Calculated properties

MgZn3Si2O8 in No. 8 was studied in SevenNet-0+D3(BJ) (machine-learned potential), where its unit cell volume equals 251.4 Å³ and its number of formula units Z equals 2.
CaPd4In2Sn in R-3m was studied in HSE06, where its unit cell volume (hexagonal axes, Z = 3) equals 444.3 Å³.